Simulation summary

Ca2CrN2 [C2/m] by r2SCAN meta-GGA -> shear modulus 50.1 GPa, Young's modulus 126 GPa, Poisson ratio 0.26, density 3.42 g/cm³, hydrostatic bulk modulus 86.7 GPa, universal anisotropy index 0.33
Y2HgS4 [#227] by HSE06 hybrid DFT -> calculated least direct gap 1.25 eV, calculated band gap with spin-orbit coupling 1.22 eV, calculated least direct gap with spin-orbit coupling 1.22 eV